Simulation summary

Task: estimate the an independent-particle absorption spectrum (r2SCAN, shifted to HSE06's gap) result for Zn3MgS4 (P-43m).
Answer: birefringence at 589 nm 0.000, refractive index at 589 nm 2.28 and computed height of the onset of absorption above the band gap 0.02 eV

Q: What does an independent-particle absorption spectrum (r2SCAN, shifted to HSE06's gap) give for rocksalt SrTe?
A: The birefringence at 589 nm is 0.000, the refractive index at 589 nm is 2.46 and the computed height of the onset of absorption above the band gap is 0.80 eV.
Experimentally, it has a refractive index of 2.367 (at 656 nm).